According to r2SCAN+rVV10, Pd2Ba3As2 in Immm has a plasma frequency of 1.89 eV, a rms Fermi velocity of 3.43 ×10⁵ m/s, a resistivity times mean free path of 51.8 ×10⁻¹⁶ Ω m², a lowest plasma frequency of 0.71 eV, a highest plasma frequency of 3.09 eV and a resistivity times mean free path along best axis of 20.0 ×10⁻¹⁶ Ω m².
According to r2SCAN+rVV10, ZnGdCsS3 in Cmcm has an electron mass (along a) of 0.72 m_e, an electron mass (along c) of 2.2 m_e and an electron mass (along b) of 3.6 m_e.
At the HSE06+D3 level, NbTcS4 in Pm shows a calculated band gap of 0.94 eV.
According to r2SCAN, Ni2Ho5Sb in I4/mcm has a field gradient Vzz (Ni) of -3.17 ×10²¹ V/m², a field gradient's asymmetry (Ni) of 0.87, a quadrupole coupling size (Ni) of 12.4 MHz, a highest NQR line (Ni) of 6.93 MHz, a field gradient Vzz (Sb) of 0.64 ×10²¹ V/m² and a field gradient's asymmetry (Sb) of 0.00.
According to PET-OMat-S (machine-learned potential), VTi3O8 in C222 ((100) in-plane biaxial strain of -1.5%) has an energy relative to the unstrained cell of 3.349 meV/atom and a mean in-plane stress, positive in tension of -3.062 GPa.
At the LDA level, RhRbCs2F6 in R-3 shows a static permittivity of 7.6.
At the MACE-MPA-0 (machine-learned potential) level, ZnNi6Fe in P4/mmm shows a lowest optical phonon at the zone centre (negative if imaginary) of 139.6 cm⁻¹.
According to r2SCAN+U, usovite-type V2CuCaBa2F14 has a shear modulus of 29.3 GPa, a Young's modulus of 75.1 GPa, a Poisson ratio of 0.28, a density of 4.52 g/cm³, a hydrostatic bulk modulus of 56.9 GPa and a universal anisotropy index of 0.18.
At the r2SCAN level, full-Heusler AlFe2Ta in Fm-3m ((110) in-plane biaxial strain of +1.6%) shows a lowest optical phonon at the zone centre (negative if imaginary) of 208.4 cm⁻¹, a mean lattice thermal conductivity at 300 K of 27.28 W/(m K) and a mean lattice thermal conductivity at 300 K with a single isotope of each element of 27.69 W/(m K).
According to HSE06, the (Sb(Sn) + Sb(Sn)) complex in rutile tin(IV) oxide has a net spin moment (charge +2) of 0 μB.
At the HSE06 level, VInMgCl6 in C2 shows a calculated band gap of 1.60 eV.
At the r2SCAN level, Eu2K5Si4O13F in P21/m shows a magnetisation of 0.37 T.